First-principles data

La2Pt3Hg3 (Amm2) by DFT (PBEsol) => conventional cell volume 354.9 Å³, number of formula units Z 2, volume per atom 22.18 Å³
NdFe5Ga7 (#44) by DFT (PBE) => conventional cell volume (26 atoms) 387.9 Å³, volume per atom 14.92 Å³
AlTi4N3 (P63/mmc) by DFT (PBEsol) => conventional cell volume (Z = 2) 176.8 Å³
trigonal Cd$_{3}$Mg$_{5}$S$_{8}$ (P3m1, No. 156) by DFT (PBEsol) => conventional cell volume 374.1 Å³, number of atoms in the cell 16
tetragonal LaSc$_{2}$In$_{2}$Ga (I4/mmm, No. 139) by DFT (r2SCAN) => conventional cell volume (Z = 4) 570.8 Å³, volume per atom 23.78 Å³
monoclinic YCuTe$_{2}$ (C2/m, No. 12) by r2SCAN+rVV10 => conventional cell volume (Z = 4) 436.8 Å³, volume per atom 27.30 Å³
BaHo2ZnO5 (Pnma) by DFT-LDA => conventional cell volume (Z = 4) 466.2 Å³, volume per atom 12.95 Å³
monoclinic SiSn (Cm, No. 8) by DFT (PBEsol) => conventional cell volume 428.0 Å³, number of formula units Z 8
rhombohedral Ba$_{2}$BiO$_{3}$I (R3, No. 146) by r2SCANh => conventional cell volume (hexagonal axes, Z = 3) 656.7 Å³
Ti3TaRu4 (P4/mmm) by DFT (PBEsol) => conventional cell volume 115.7 Å³, number of formula units Z 1
YbCo2Ge2 (I4/mmm) by hybrid DFT (HSE06) => conventional cell volume (Z = 2) 157.6 Å³
cubic Mn$_{4}$Rh$_{4}$Ir$_{3}$RuSi$_{4}$ (P$\bar{4}$3m, No. 215) by DFT (r2SCAN) => conventional cell volume 211.5 Å³, number of atoms in the cell 16
NaAlSnS4 (I-4) by SevenNet-l3i5 (machine-learned potential) => conventional cell volume 377.5 Å³, number of atoms in the cell 14
cubic Hf$_{2}$Ru$_{6}$C (Fm$\bar{3}$m, No. 225) by DFT (PBEsol) => conventional cell volume (36 atoms) 497.4 Å³
monoclinic Ti$_{5}$TaN$_{6}$ (C2/m, No. 12) by DFT (PBEsol) => conventional cell volume (Z = 2) 228.2 Å³
chloromagnesite (magnesium chloride) by rev-vdW-DF2 => conventional cell volume (hexagonal axes) 199.3 Å³, number of atoms in the cell 9
monoclinic CoAu$_{2}$CuBi$_{2}$ (C2/m, No. 12) by DFT (PBEsol) => conventional cell volume (Z = 2) 230.3 Å³
monoclinic MoV$_{3}$O$_{8}$ (P2/m, No. 10) by DFT (PBEsol) => conventional cell volume 119.8 Å³, number of formula units Z 1
cubic Ba$_{2}$RuFeO$_{6}$ (Fm$\bar{3}$m, No. 225) by DFT (PBEsol) (remark: doubtful) => conventional cell volume 502.1 Å³, number of formula units Z 4
orthorhombic manganese tantalate (MnTa$_{2}$O$_{6}$) (Pbcn, No. 60) by r2SCAN+U => conventional cell volume (Z = 4) 420.1 Å³
YThHfN3 (#156) by DFT (r2SCAN) => conventional cell volume (Z = 1) 85.38 Å³
rhombohedral YZn$_{2}$Al (R$\bar{3}$m, No. 166) by optB88-vdW => conventional cell volume (hexagonal axes) 236.9 Å³, number of formula units Z 3
RbOs$_{2}$O$_{6}$ beta-pyrochlore by vdW-DF2 => conventional cell volume 1113 Å³, number of formula units Z 8
orthorhombic W$_{2}$AlN$_{3}$ (Immm, No. 71) by DFT (PBEsol) => conventional cell volume (12 atoms) 113.1 Å³, volume per atom 9.425 Å³
orthorhombic Sr$_{2}$CdP$_{2}$ (Cmc2$_{1}$, No. 36) by DFT (PBEsol) => conventional cell volume (20 atoms) 521.7 Å³
monoclinic Y$_{2}$PtZn (P2$_{1}$/m, No. 11) by DFT (r2SCAN) => conventional cell volume (Z = 2) 181.0 Å³
In3B2P2As3 (Imm2) by DFT (r2SCAN) => conventional cell volume 416.9 Å³, number of atoms in the cell 20, volume per atom 20.85 Å³
tetragonal Sb$_{2}$NAs (P$\bar{4}$m2, No. 115) by SCAN => conventional cell volume (Z = 1) 97.36 Å³
tetragonal GaCu$_{2}$Ag (P4/mmm, No. 123) by OFR2 => conventional cell volume (Z = 1) 54.16 Å³, volume per atom 13.54 Å³
orthorhombic HfRuFeSi (Imm2, No. 44) by DFT (PBEsol) => conventional cell volume (8 atoms) 107.8 Å³
Cs2UBr6 (Fm-3m, #225) by DFT (r2SCAN) => conventional cell volume 1404 Å³, number of formula units Z 4
Ca4LaYN4 (P2/m) by HSE12s => conventional cell volume (10 atoms) 211.0 Å³